Computed values

Compound; Symmetry; Theory; Result
SnSeTe; I212121; r²SCAN; "unit cell volume 440.0 Å³; number of atoms in the cell 12; volume per atom 36.67 Å³"
CrRe3Fe2Al2; Fmmm; r²SCAN; unit-cell volume (Z = 4) 413.9 Å³
CsRbO2; Pmmn; r²SCAN; "unit cell volume 195.0 Å³; number of formula units Z 2"
LaNiAuGe2; I-4m2; r²SCAN; "unit cell volume 191.2 Å³; number of atoms in the cell 10"
SnO; P21/c; r2SCAN+U+rVV10; "unit cell volume 152.7 Å³; number of atoms in the cell 8"
NbCo; P4/mmm; BEEF-vdW; "unit cell volume 28.33 Å³; number of formula units Z 1; volume per atom 14.17 Å³"
CsNa(SH)2; I4/m; r²SCAN; "unit cell volume 562.1 Å³; number of atoms in the cell 24"
Hf2ZrMoN4; P3m1; GGA-PBEsol; "cell volume V 91.12 Å³; number of formula units Z 1"
Si; C2/m; PET-MAD-S 1.6 (machine-learned potential); "unit cell volume 336.5 Å³; number of atoms in the cell 16"
GeSiO4; Cmmm; PET-OMAD-S (machine-learned potential); "conventional cell volume 103.4 Å³; number of formula units Z 2"
MgIn2GeN4; I-42m; r²SCAN; "cell volume 217.6 Å³; number of formula units Z 2; volume per atom 13.60 Å³"
rock-salt TiC; Fm-3m; GFN1-xTB (tight binding); "volume of the unit cell 78.38 Å³; number of formula units Z 4; volume per atom 9.798 Å³"
Ba4Ru3O10; I4/mmm; r²SCAN; "unit cell volume (34 atoms) 474.0 Å³; volume per atom 13.94 Å³"
SrHfPd2; P4/mmm; r²SCAN; "unit cell volume 86.64 Å³; number of atoms in the cell 4"
ullmannite-type PdSbS; -; GGA-PBE; cell volume (12 atoms) 246.1 Å³
rhombohedral Sb2Se3; -; PET-MAD-S 1.6+D3(BJ) (machine-learned potential); "unit cell volume (hexagonal axes) 405.9 Å³; number of atoms in the cell 15; volume per atom 27.06 Å³"
rock-salt SnSb; Fm-3m; GGA-PBE; cell volume V (8 atoms) 237.1 Å³
GaB3N2As2; Pmm2; rev-vdW-DF2; unit-cell volume (8 atoms) 111.7 Å³
Ca2BiTaO6; R-3; r²SCAN; "unit cell volume (hexagonal axes) 421.9 Å³; number of atoms in the cell 30"
D019 Fe3Ge; -; LDA; conventional cell volume (8 atoms) 88.06 Å³
Y6Mg3O2N2Se6F2; P-1; r2SCAN+rVV10; "volume of the conventional unit cell 392.1 Å³; number of atoms in the cell 21"
Ga3P2As; I-4m2; GGA-PBEsol; "volume of the unit cell 251.0 Å³; number of formula units Z 2; volume per atom 20.92 Å³"
TiAgBr6; P-1; r²SCAN; "unit cell volume 251.5 Å³; number of formula units Z 1"
Pd6CoPtNi4; Amm2; PET-OMat-S (machine-learned potential); unit cell volume (24 atoms) 326.3 Å³
ScCrTi2O6; P1; r2SCAN+U; "conventional cell volume 107.4 Å³; number of formula units Z 1; volume per atom 10.74 Å³"
CaZrO3; Cmcm; optB88-vdW; cell volume V (Z = 4) 256.1 Å³
CuGePSe; R3m; LDA; "cell volume V (hexagonal axes, Z = 3) 237.2 Å³; volume per atom 19.76 Å³"
Zr4Ru2NiGa; R-3m; SevenNet-0 (machine-learned potential); volume of the unit cell (hexagonal axes, 24 atoms) 428.4 Å³
InGaZnO4; R3m; r²SCAN; unit cell volume (hexagonal axes, Z = 3) 244.5 Å³
Zr10In3Sn3; P-62m; r2SCAN+rVV10; "conventional cell volume 362.4 Å³; number of atoms in the cell 16"
beta-TiCl3; -; rev-vdW-DF2; unit-cell volume (Z = 2) 189.0 Å³
BaAuGa2Al; I-4m2; GGA-PBEsol; "cell volume 217.6 Å³; number of formula units Z 2; volume per atom 21.76 Å³"